Calculated properties

According to DFT-r2SCAN, Ni₃Se₂S in Cmcm has a unit cell volume (Z = 4) of 370.8 Å³.

At the DFT-r2SCAN level, EuSF in P4/nmm shows a volume of the conventional unit cell (Z = 2) of 106.1 Å³.

According to DFT-r2SCAN, Li₃GaB₂O₆ in I4̄2d has a cell volume of 400.3 Å³ and a number of atoms in the cell of 48.

According to DFT-r2SCAN, Y₃C₄ in P4/mnc has a unit-cell volume (70 atoms) of 1054 Å³.

According to r2SCAN+D4, CuHg(SeO₃)₂ in P2₁/c has a conventional cell volume of 579.2 Å³ and a number of formula units Z of 4.

According to r2SCAN+rVV10, K₃Li₇Be₁₀P₁₀ in Pm has a conventional cell volume of 1008 Å³, a number of formula units Z of 2 and a volume per atom of 16.80 Å³.

At the DFT-r2SCAN level, Cs₂HfF₆ in P3̄m1 shows a unit cell volume of 175.8 Å³, a number of atoms in the cell of 9 and a volume per atom of 19.53 Å³.

According to DFT-PBE, TmNbO₄ in C2/c has a unit cell volume of 292.8 Å³ and a number of formula units Z of 4.